DFT results

DFT (r2SCAN) predicts that TaNiSiB glass (atomic ratio Ta:Ni:Si:B = 62:7:23:8) (remark: a learned potential made the glass; this method failed its lab check) has a total thermal conductivity at 300 K of 4.17 W/(m K), an electronic thermal conductivity at 300 K of 3.73 W/(m K) and a vibrational thermal conductivity at 300 K of 0.45 W/(m K).